DFT results

Formula; Symmetry; System; Theory; Remark; Result
SrMg₂Cu₂Ge₂; R-3m, No. 166; -; DFT (r2SCAN); -; "EFG tensor eigenvalue Vzz for Sr -1.38 ×10²¹ V/m²; Sr-site field-gradient asymmetry parameter 0.00; magnitude of e²qQ/h at the Sr site 10.2 MHz; highest nuclear quadrupole resonance frequency of strontium 1.70 MHz; EFG tensor eigenvalue Vzz for Mg 0.55 ×10²¹ V/m²; Mg-site field-gradient asymmetry parameter 0.00"
Gd₆IrCl₁₀; P-1, No. 2; -; r2SCAN+rVV10; -; "electron effective mass for density of states calculations 8.0 m₀; Nc at 300 K 5.7e+20 per cm³; E(next same-spin CB) − E(lowest CB) 0.39 eV; mh* 3.2 m₀; m*_DOS,h 3.5 m₀; valence band effective density of states Nv at 300 K 1.6e+20 per cm³"
RbLi₂(NH₂)₃; Cmcm, No. 63; -; r2SCAN+rVV10; -; V/N 10.0 Å³ per atom
L12 PdCu3; Pm-3m; at 3 GPa; DFT (PBEsol); -; softest optical mode frequency at q = 0 (negative if unstable) 158.9 cm⁻¹
Au₂InGa₃; P-1, No. 2; -; DFT (r2SCAN); -; "mean Bader charge on gold atoms -0.95 e; mean Bader charge on indium atoms 0.61 e; mean Bader charge on gallium atoms 0.43 e"
C₈H₈N₂S₂; P2₁/c, No. 14; -; r2SCAN+rVV10; -; "ΔE_hull 162 meV atom⁻¹; E_coh 4.85 eV/atom; crystal density 1.54 g/cm^3"
AgRuO₄; I-4, No. 82; -; hybrid DFT (HSE06); -; calculated band gap 0.09 eV
BaCaSb; P4/nmm, No. 129; -; DFT (r2SCAN); -; "density of states within about 0.2 eV of the Fermi energy 1.538 states/eV per atom; G_Hill 9.79 GPa; polycrystalline Young's modulus (Hill) 26.46 GPa; elastic tensor component C11 50.31 GPa; elastic tensor component C12 17.84 GPa; elastic tensor component C13 19.09 GPa"
potassium tetracyanothallate(III); I4₁/a, No. 88; -; DFT (r2SCAN); -; "pressure coefficient of the band gap dE_g/dP -114 meV/GPa; calculated volumetric deformation potential of the energy gap 1.16 eV; calculated change in the smallest direct energy gap per unit volumetric strain 0.79 eV; inverse volume compressibility 10.2 GPa"
NiPd₆Ga₂; Fmmm, No. 69; -; DFT (r2SCAN); -; largest sphere-integrated spin magnetisation 0.89 Bohr magnetons
MgNiRuIn; F-43m, No. 216; -; DFT (r2SCAN); -; bulk modulus K 141 GPa
YScO3; Pnma; Sc on Y's site; r2SCAN with HSE06 band edges; further charges may be stable; "acceptor ionization energy (−/0) 5.43 eV; Ec − ε(−/0) 0.90 eV; ε(2−/−) − Ev 5.76 eV; Ec − ε(2−/−) 0.57 eV"
Na2Ho3Ir4Sn4Si6; P4/mbm; face: (0 0 1); PBEsol, with faces that a learned potential relaxed and DFT didn't; -; E_f (5 nm NP, from slabs relaxed by MLIP, not DFT) -0.333 eV/atom
Mg₂CuGaSe₄; I-42m, No. 121; uniaxial [110] strain of +2.4%; DFT (r2SCAN); -; "a 5.851 angstrom; length of lattice vector c 11.33 angstrom; crystal density 4.264 g/cm^3; mean nearest-neighbour (NN) spacing 2.468 angstrom; minimum first-shell coordination distance d_min of Mg 2.559 angstrom; longest Mg–X distance (X = first-shell neighbor) 2.569 angstrom"
Ni₅B₃; Fmmm, No. 69; Au_Ni defect (4-fold site), 1 in every 20 substituted; DFT (PBEsol); -; density of states within about 0.4 eV of the Fermi energy 0.516 states/eV per atom
K₄MnMo₄O₁₅; P-3, No. 147; -; r2SCAN+U; -; bulk modulus K 41 GPa